crystal; space group; system; method; WF [eV]
rhombohedral Mo2Si2P5(0001) surface; R3m; -; r2SCAN+D4; 4.68
Ni3AuSi6; R-3m; (10-11) surface, ending in Si over Ni and Si; r2SCAN; 4.93
monoclinic RhNb(1 0 0) surface; P2/m; a half layer of Rh termination above RhNb; r2SCAN; 4.47
cubic Ga4Mn(1 1 0) surface; Im-3m; 2 Ga termination above MnGa2; r2SCAN; 4.18
ZnCr3(SO4)6; R3; (0001) surface, ending in Cr over 3 O; r2SCAN; 7.33
cubic AuPt4Ca(1 1 1) surface; F-43m; 3 Pt termination above Au; r2SCAN; 5.53
Mo3Ta2S10; -; neutral Mo(Ta) defect (site 2 of 2) in a sheet, 30-atom simulation cell; r2SCAN+D3(BJ)-ATM; 6.03
orthorhombic Mo3Ti(1 1 4) surface; Immm; -; r2SCAN; 4.12
rhombohedral Ga11Cu3Rh5(11-20) surface; R3m; -; r2SCAN; 4.72
Sr2CuWO6; I4/m; (100) surface, 5.4 Å film; PBEsol; 5.08
cubic Ni2Gd(3 1 1) surface; Fd-3m; -; r2SCAN; 3.37
rhombohedral Ir2Ge3(11-23) surface; R-3c; -; r2SCAN; 4.66
tetragonal Ga5Mn2Sc(1 0 3) surface; I4/mmm; a half layer of Ga termination above a half layer of Sc, a half layer of Ga and Mn; r2SCAN; 4.20
tetragonal Pd5MgSc4(1 0 0) surface; P4/mmm; Sc4Mg termination above 5 Pd; r2SCAN; 3.49
tetragonal Ta2Ge(1 0 1) surface; I4/mcm; Ta termination above Ge; r2SCAN; 4.06
RhHfAs; -; (10-10)-oriented slab, ca. 11 Å thick, in the ordered crystal's own setting, outermost Hf sites occupied by Cr; r2SCAN; 4.37
Sc6Sb2SeBr6; P-31m; (0001) surface; r2SCAN; 3.91
monoclinic Pd5Pt2(0 0 1) surface; C2/m; 6.1 Å thick film; PBEsol; 4.88
hexagonal Al3AgLa3Ge2(10-10) surface; P-62m; 12.6 Å thick film; LDA; 2.63
Zr2TiPd4As4; Pm; (10-1) surface, ending in half a plane of As over Pd; r2SCAN; 4.67
trigonal Ga3Co2(01-12) surface; P-3m1; -; r2SCAN; 4.67
cubic RhLaSi(1 0 0) surface; P2_13; Rh termination above La; r2SCAN; 3.24
monoclinic NiCo2TiSi2(0 1 0) surface; P2_1/m; 7.3 Å thick film; HSE06; 4.51
tetragonal AuZr2Ge2(1 0 0) surface; P4/mbm; 6.8 Å thick film; rev-vdW-DF2; 3.67